r²SCAN gives Sn2SSe (No. 166) (cell parameters taken from Pb2SSe) a calculated bandgap of 0.00 eV. HSE06 predicts that YCu3As2 (No. 164) (cell parameters taken from YCu3P2) has a calculated bandgap of 0.00 eV. HSE06 predicts that Cs2AgHCl6 (No. 136) has a calculated bandgap of 1.94 eV. r²SCAN predicts that Co10CuPd (No. 187) (1/1 SL) has a calculated bandgap of 0.00 eV. HSE06 gives Hf2O (No. 164) (cell parameters taken from Ti2O) a calculated bandgap of 0.00 eV. HSE06 gives C10H14B2CdCl4N2O4 (No. 2) a calculated bandgap of 4.12 eV. HSE06 gives MgIrO4 (P21/c) a calculated bandgap of 0.94 eV. PBEsol gives Mg6Pd2AlGa (Pmm2) (-1% uniaxial strain along [010]) a calculated bandgap of 0.00 eV.